DFT results

Formula, Symmetry, Method, Result
CaPt4Be4, I4/mmm, r2SCAN meta-GGA, cell volume V (18 atoms) 248.6 Å³
ordered Zr0.5Ti0.5N, P-3m1, GGA-PBEsol, cell volume V (8 atoms) 84.52 Å³
iron distannide, Fmmm, GGA-PBEsol, cell volume V 435.2 Å³; number of atoms in the cell 24
RbMgBi, P4/nmm, r2SCAN meta-GGA, cell volume V 215.5 Å³; number of formula units Z 2; volume per atom 35.92 Å³
W2MoGe2Si4, C2/m, r2SCAN meta-GGA, cell volume V 251.2 Å³; number of formula units Z 2
Sr2ZnBi2, Cmc21, SOGGA11, cell volume V 725.0 Å³; number of atoms in the cell 20
Ba2CaCeGd2Cu2Ti2O14, P4mm, r2SCAN+U, cell volume V 309.8 Å³; number of atoms in the cell 24
Ag3TaO4, P4122, r2SCAN meta-GGA, cell volume V 450.2 Å³; number of atoms in the cell 32
LaIn3, Pm-3m, r2SCAN meta-GGA, cell volume V 108.3 Å³; number of atoms in the cell 4
rock-salt RbF, Fm-3m, MS2, cell volume V 178.2 Å³; number of formula units Z 4
Hg3ZnSTe3, R3m, HISS, cell volume V (hexagonal axes) 732.3 Å³; number of formula units Z 3; volume per atom 30.51 Å³
NaTlSe2, I4/mcm, HSE06+D3, cell volume V 384.5 Å³; number of atoms in the cell 16
CdSrHg2, Fm-3m, PET-OMAD-S (machine-learned potential), cell volume V 399.0 Å³; number of formula units Z 4
Ta3Ni, Pm-3n, r2SCAN meta-GGA, cell volume V 129.9 Å³; number of atoms in the cell 8
UNi2, P6_3/mmc, r2SCAN meta-GGA, cell volume V (12 atoms) 171.2 Å³; volume per atom 14.27 Å³
RbScGaF7, Imma, r2SCAN meta-GGA, cell volume V (Z = 4) 536.7 Å³
ordered ZrGe0.5Si1.5, C2, GGA-PBEsol, cell volume V (12 atoms) 198.5 Å³
PbHgSeTe, P3m1, GGA-PBE, cell volume V 155.3 Å³; number of atoms in the cell 4
Ba2LaPaO6, Fm-3m, r2SCAN meta-GGA, cell volume V 740.4 Å³; number of formula units Z 4; volume per atom 18.51 Å³
Sc5SeS5, C2/m, r2SCAN meta-GGA, cell volume V (22 atoms) 431.9 Å³
Fe2PtPd, Cmcm, GGA-PBE, cell volume V 222.6 Å³; number of formula units Z 4
ordered W0.5Mo0.5N, P6_3/mmc, rev-vdW-DF2, cell volume V (8 atoms) 80.66 Å³
MgCd5S6, P3m1, BLYP+D3, cell volume V 303.2 Å³; number of atoms in the cell 12; volume per atom 25.27 Å³
NbS, I41md, r2SCAN+SOC, cell volume V 125.0 Å³; number of atoms in the cell 8